| Crystal | Functional | Remark | Static dielectric constant ε0 |
|---|---|---|---|
| amorphous La56Hf38Ti6 oxide | r2SCAN | a learned potential made the glass | 22.110 |
| amorphous hafnium zirconium aluminum oxynitride (Hf₀.₄₇Zr₀.₃Al₀.₂₃O₁.₁₂₆N₀.₅₀₆) | r2SCAN | a learned potential made the glass | 21.490 |
| amorphous indium zinc tin oxide (Zn/(In+Zn+Sn) = 0.38, Sn/(In+Zn+Sn) = 0.12) | r2SCAN | a learned potential made the glass | 14.5 |
| amorphous As38Ge13Se49 | r2SCAN | a learned potential made the glass | 11.152 |
| amorphous Sn₀.₅₂Zn₀.₃₅W₀.₁₃O₁.₇₈ | r2SCAN | a learned potential made the glass | 15.813 |
| amorphous Al₀.₅₉Si₀.₂₂B₀.₁₉O₁.₆₁ | r2SCAN | a learned potential made the glass | 7.056 |
| amorphous Si₀.₇₄Mg₀.₁₈Ti₀.₀₈O₁.₈₂ | r2SCAN | a learned potential made the glass | 5.116 |
| amorphous zirconium hafnium silicon oxynitride (Zr₀.₅₃Hf₀.₃₂Si₀.₁₅O₁.₀₄₂N₀.₆₃₉) | r2SCAN | a learned potential made the glass | 22.2 |